{"formula": "As₂LuO₈Sc", "sg": "I4̄, tetragonal", "xc": "mBEEF", "volume of the unit cell [Å³]": 262.2, "number of atoms in the cell": 24, "volume per atom [Å³]": 10.92}
{"formula": "NbMnSb", "sg": "P4/nmm", "xc": "GGA-PBEsol", "volume of the unit cell (Z = 2) [Å³]": 101.8, "volume per atom [Å³]": 16.96}